Calculated properties

formula; symmetry; system; method; remark; result
Zr4TiC4N; Imm2; -; SCAN+rVV10; -; calculated electronic band gap 0.00 eV
scandium oxysulphide; P63/mmc; holes; r2SCAN+SOC; -; "max. power factor/τ (T = 300 K) 13 ×10¹⁰ W/(m K² s); max. power factor/τ (T = 600 K) 32 ×10¹⁰ W/(m K² s); max. power factor/τ (T = 900 K) 49 ×10¹⁰ W/(m K² s)"
RbNaAgBi; P21/m; -; r2SCAN+rVV10 shifted to the HSE06 gap; -; "principal refractive index at 589 nm (19° from a) 3.50; refractive index for 589 nm light polarised parallel to the b-axis 4.09; n(589 nm) at 35° from c 5.13"
SrBi6O4(PO4)4; P-1; lithium replacing strontium (Li_Sr); r2SCAN with HSE06 band edges; further charges may be stable; "(0/-1) CTL above the VBM 0.83 eV; (0/-1) CTL below the CBM 4.10 eV"